DFT results

[HSEsol+SOC] La2PdZnAs2O2 in P-4m2, +1.6% uniaxial strain along [100], other dimensions held: density of states within about 0.2 eV of the Fermi level = 0.335 states/eV per atom, energy relative to the unstrained cell = 2.356 meV/atom, uniaxial stress, positive in tension = 2.561 GPa
[hybrid DFT (HSE06)] La4YCu5 intermetallic in P4/mmm, (110) facet, 7.5 Å slab: density of states within about 0.2 eV of the Fermi level = 0.700 states/eV per atom
[DFT (r2SCAN)] calcium indium oxide (Ca3InO) in P63/mmc: density of states within about 0.2 eV of the Fermi level = 0.718 states/eV per atom
[DFT (PBEsol)] CaLaIrCu intermetallic in Amm2: density of states within about 0.2 eV of the Fermi level = 0.565 states/eV per atom, mean Fermi velocity = 4.019 10⁵ m/s, shear modulus (Hill average) = 29.07 GPa, Young's modulus (Hill average) = 76.14 GPa, Drude plasma energy (mean over directions) = 3.663 eV, resistivity times mean free path, ρλ (mean over directions) = 17.74 10⁻¹⁶ Ω m²
[mBEEF] NiAgCuAl in Pmmm: density of states within about 0.2 eV of the Fermi level = 0.397 states/eV per atom, mean Fermi velocity = 6.211 10⁵ m/s
[DFT (PBEsol)] Hf2V3Pt intermetallic in R-3m, +0.75% [0001] uniaxial strain: density of states within about 0.2 eV of the Fermi level = 0.797 states/eV per atom, energy relative to the unstrained cell = 0.580 meV/atom, uniaxial stress, positive in tension = 1.752 GPa
[DFT (r2SCAN)] Cr5Ir intermetallic in P4/mmm (remark: doubtful): density of states within about 0.2 eV of the Fermi level = 0.780 states/eV per atom, spin polarisation near the Fermi level = 89.09 %, largest spin moment on one atom = 2.777 μB
[r²SCAN+rVV10] TaRh3 intermetallic in P63/mmc: density of states within about 0.2 eV of the Fermi level = 0.635 states/eV per atom
[LDA (VWN)] Ir2CoNiAl4 intermetallic in P4mm: density of states within about 0.2 eV of the Fermi level = 0.431 states/eV per atom, spin polarisation near the Fermi level = 5.53 %, largest spin moment on one atom = 0.326 μB
[AM05] calcium ruthenium carbide (CaRuC) in P4/nmm, under 1.5 GPa: density of states within about 0.2 eV of the Fermi level = 0.474 states/eV per atom
[rev-vdW-DF2] AuGaSTe in P3m1, at the lattice parameters of InGaSTe: density of states within about 0.2 eV of the Fermi level = 0.421 states/eV per atom
[DFT (r2SCAN)] Ti4SiCN2 in Pmm2, on the lattice of Mo4SiCN2: density of states within about 0.2 eV of the Fermi level = 0.545 states/eV per atom
[BLYP] ordered Si0.5Ge0.5 in R3: density of states within about 0.2 eV of the Fermi level = 0.119 states/eV per atom
[SCAN] Pb2Si2CGe3 in Cmm2: density of states within about 0.2 eV of the Fermi level = 0.342 states/eV per atom
[HSE12] Ru2Sn3Pb intermetallic in Fmm2: density of states within about 0.2 eV of the Fermi level = 0.434 states/eV per atom
[DFT (PBEsol)] Fe8PtNi in P3m1: density of states within about 0.2 eV of the Fermi level = 1.217 states/eV per atom, spin polarisation near the Fermi level = -65.27 %, largest spin moment on one atom = 2.643 μB
[HSE03+SOC] Ag4Au5Zn intermetallic in P2/m, +1% [100] uniaxial strain: density of states within about 0.2 eV of the Fermi level = 0.256 states/eV per atom
[DFT (r2SCAN)] Hf5Zn3 in P4/mmm, (110) surface, 4.5 Å film: density of states within about 0.2 eV of the Fermi level = 1.181 states/eV per atom
[DFT (PBEsol)] NbMo7 intermetallic in P4/mmm, under 10 GPa: density of states within about 0.2 eV of the Fermi level = 0.532 states/eV per atom
[DFT (PBEsol)] Y2Mn2CSi2 in C2/m, at 1.5 GPa: density of states within about 0.2 eV of the Fermi level = 0.691 states/eV per atom, spin polarisation near the Fermi level = -8.70 %, largest spin moment on one atom = 0.443 μB
[DFT (PBEsol)] Fe2GeO5 in Cmcm, (001) facet, 9.4 Å slab: density of states within about 0.2 eV of the Fermi level = 0.281 states/eV per atom, spin polarisation near the Fermi level = -57.70 %, largest spin moment on one atom = 3.727 μB
[DFT (LDA)] Au3Ag2 in P4/m, (110) surface, 18.0 Å film: density of states within about 0.2 eV of the Fermi level = 0.260 states/eV per atom
[N12] RhPdZnAl intermetallic in P4mm (remark: doubtful: it relaxed to a cell whose proportions differ from the given one's by over 8%): density of states within about 0.2 eV of the Fermi level = 0.299 states/eV per atom, mean Fermi velocity = 7.037 10⁵ m/s
[revTPSS] Mo2BP in P63/mmc, at the lattice parameters of Ta2BP: density of states within about 0.2 eV of the Fermi level = 0.684 states/eV per atom
[DFT (r2SCAN)] TiTaCoAl5 in P4/mmm, on the lattice of TiTaNbAl5: density of states within about 0.2 eV of the Fermi level = 0.481 states/eV per atom, spin polarisation near the Fermi level = -12.05 %, largest spin moment on one atom = 2.129 μB
[DFT (LDA)] Cu3Ga intermetallic in Fm-3m: density of states within about 0.2 eV of the Fermi level = 0.259 states/eV per atom, mean Fermi velocity = 11.96 10⁵ m/s
[DFT (LDA)] vanadium molybdenum germanide (V3Mo3Ge2) in Pmm2: density of states within about 0.2 eV of the Fermi level = 0.422 states/eV per atom
[DFT (PBEsol)] Ag2NiSn intermetallic in P3m1: density of states within about 0.2 eV of the Fermi level = 0.388 states/eV per atom
[DFT (LDA)] Sc3Zn7Ga2 intermetallic in C2/m, (100) facet, 4.2 Å slab (remark: doubtful): density of states within about 0.2 eV of the Fermi level = 0.696 states/eV per atom
[HISS] IrTi4Al5 intermetallic in P4/mmm: density of states within about 0.2 eV of the Fermi level = 0.464 states/eV per atom, shear modulus (Hill average) = 99.74 GPa, Young's modulus (Hill average) = 241.7 GPa, elastic constant C11 = 294.4 GPa, elastic constant C12 = 57.56 GPa, elastic constant C13 = 90.54 GPa
[DFT (r2SCAN)] Sc3CAs in Cmcm: density of states within about 0.2 eV of the Fermi level = 0.703 states/eV per atom
[DFT (PBEsol)] Pb2Fe2OS2F2 in I4/mmm, -2% isotropic strain within the (001) plane: density of states within about 0.2 eV of the Fermi level = 0.531 states/eV per atom, spin polarisation near the Fermi level = -29.34 %, largest spin moment on one atom = 2.804 μB, energy relative to the unstrained cell = 6.641 meV/atom, mean in-plane stress, positive in tension = -3.407 GPa